When AuIn2 in Fm-3m, #225 is calculated with GGA-PBEsol, the resistivity ρ at 300 K is 8 μΩ·cm. Experimentally, it has a resistivity of 6.3 μΩ cm (273 K).